* LaLiSiS₄ (Ama2, no. 40): r2SCAN+rVV10 unit cell volume (28 atoms) 607.9 Å³
* post-perovskite PtCaO₃: r2SCAN+rVV10 unit cell volume (Z = 4) 226.0 Å³
* SnAgPd₂ (Fm-3m, no. 225): r2SCAN+rVV10 unit cell volume (Z = 4) 263.5 Å³
* CuSbAs₂ (I-42d, no. 122): HSE06+D3 unit cell volume (16 atoms) 369.8 Å³
* Ga2SbP (P-4m2): PBEsol+D3 unit cell volume (4 atoms) 96.23 Å³, volume per atom 24.06 Å³
* FeN2 (Pnnm): r2SCAN+rVV10 unit cell volume (Z = 2) 44.76 Å³, volume per atom 7.461 Å³
* GaPd₂Sc (Fm-3m, no. 225): DFT-LDA unit cell volume (Z = 4) 242.1 Å³, volume per atom 15.13 Å³
* Ca2WTiO6 (C2/m): HISS unit cell volume (Z = 2) 228.4 Å³
* Co₂Rh₂Mo₃Ta (Fmm2, no. 42): HSE12s unit cell volume (Z = 4) 438.1 Å³
* AlPO₄ (Fddd, no. 70): r2SCAN meta-GGA unit cell volume (96 atoms) 2001 Å³, volume per atom 20.84 Å³
* Cu₂Co₂MoTi₃ (P4mm, no. 99): HSE06 hybrid DFT unit cell volume 107.0 Å³, number of atoms in the cell 8
* IrY (P6₃/mmc, no. 194): DFT (PBEsol) unit cell volume 89.12 Å³, number of formula units Z 2, volume per atom 22.28 Å³